First-principles data

## CaBi2O4 (space group C2/m, monoclinic)
r²SCAN+rVV10 results
V_avg (vs. Li, lower cutoff 1.5 V): 1.86 V
specific capacity for lithium down to 1.5 V: 308 mAh/g
ΔV/V (Li half-cell, discharged to 1.5 V): 43 %
theoretical Bi redox share of the capacity, assuming full reduction: 100 %